Calculated properties

Formula & Space group & Method & Remark & K/G & Longitudinal wave velocity [km s⁻¹] & Transverse wave speed c_T [km s⁻¹] & Debye sound velocity v_D [km s⁻¹] & Debye temperature (Θ_D) [K] & Minimum lattice thermal conductivity [W/m·K] \\
\hline
Mn9Nb2Y & C2/m & r2SCAN & metallic, and in good metals electrons carry most of the heat & 1.08 & 5.22 & 3.36 & 3.69 & 438 & 1.1 \\
AlCu2IrSc4 & R-3m & r2SCAN & metallic, and in good metals electrons carry most of the heat & 2.23 & 5.21 & 2.76 & 3.08 & 353 & 0.88 \\
AlMnSi & Pnma & r2SCAN & - & 1.23 & 8.79 & 5.48 & 6.04 & 789 & 2.1 \\
K3Ag3As2 & R-3m & r²SCAN+rVV10 & - & 2.16 & 3.21 & 1.72 & 1.92 & 191 & 0.41 \\